Calculated properties

r²SCAN run on V3MnRu4 (Pmmm, no. 47) finished: density of states at the Fermi level = 0.68 per eV per atom